{"formula": "Mn4Co11Ga5", "sg": "R-3m", "xc": "DFT (r2SCAN)", "remark": "metallic, and in good metals electrons carry most of the heat", "Pugh's ratio B/G": 1.86, "speed of longitudinal sound waves [km/s]": 5.99, "shear sound velocity [km/s]": 3.35, "Debye velocity [km/s]": 3.73, "Debye temp. [K]": 491, "minimum lattice thermal conductivity κ_min [W/m-K]": 1.4}
{"formula": "Mg3Ga2Se6", "sg": "R3", "xc": "r2SCAN+rVV10", "Pugh's ratio B/G": 2.19, "speed of longitudinal sound waves [km/s]": 3.89, "shear sound velocity [km/s]": 2.07, "Debye velocity [km/s]": 2.31, "Debye temp. [K]": 232, "minimum lattice thermal conductivity κ_min [W/m-K]": 0.51}